Compound; Space group; System; Method; Remark; Result; measured
Al4As3Bi; P-43m, No. 215; -; MACE-MPA-0 (machine-learned potential); -; lowest optical phonon at the zone centre (negative if imaginary) 72.87 cm⁻¹; -
Cd3MgS3Se; P3m1, No. 156; at 1 GPa; HSE03; -; volume 25.3 Å³/atom; -
Ca3N2; R32; -; r2SCAN; -; formation energy -0.75 eV/atom; Ca3N2 (Ia-3): formation enthalpy = -431.8 kJ/mol
Ba2P3Zn2; C2/m, No. 12; H in an interstitial position; r2SCAN+rVV10; in a cell of 28 atoms, may include the filling of a band; binding energy of one added H atom -0.57 eV; -
AlFeSc; Amm2, No. 38; -; r2SCAN; -; "elastic constant (C44) 78.9 GPa; elastic constant (C55) 55.0 GPa; elastic constant (C66) 56.3 GPa"; -
Sr3Pd6PtB2; R-3m; -; r2SCAN; -; "permittivity at 633 nm (ε1) -1.6; permittivity at 633 nm (ε2) 16"; -
BaV2O6 (barium metavanadate); C2/m, No. 12; -; r2SCAN; -; "energy above hull 72 meV/atom; cohesive energy 5.93 eV/atom; density 3.68 g/cm³"; -
Cu2BeSnTe4; I-4; -; HSE06+D3; -; calculated band gap 0.91 eV; -
Al5CoNiTi4; Pm, No. 6; -3% biaxial strain in the (010) plane; LDA; -; calculated band gap 0.00 eV; -
Ca3MnO6Zn; R-3c, No. 167; at 300 K; r2SCAN+U; -; "frequency below which heat is carried (50%) 74 cm-1; frequency below which heat is carried (90%) 285 cm-1"; -
Ge2TeS2; Cc; -; r2SCAN+SOC; -; undoped Seebeck coefficient with scattering by density of states (900 K) 31 μV/K; -
terlinguaite (ClHg2O); -; -; r2SCAN; -; isochoric specific heat at 298 K 0.202 J/(g K); -
CoGePt2; Fmmm, No. 69; -; r2SCAN; -; formation energy -0.24 eV/atom; -
Hf3N4 (trihafnium tetranitride); C2/m, No. 12; (100)-oriented surface, terminated by a half-occupied layer of Hf over N; r2SCAN; -; "empty surface states below conduction bottom 0.28 eV; tensile surface stress averaged over directions -1.1 N/m"; -
CCuLiO3; P21/c, No. 14; substitutional Pm impurity at the Cu site, in the growth that favours it most; r2SCAN with HSE06 band edges; further charges may be stable; formation energy with Fermi level in mid gap 5.76 eV; -
Na3As-type trilithium phosphide; -; substitutional Si impurity at the P site; HSE06; -; "transition level above valence band (+1/0) 0.14 eV; transition level below conduction band (+1/0) 1.16 eV; transition level above valence band (0/-1) 0.71 eV; transition level below conduction band (0/-1) 0.59 eV"; -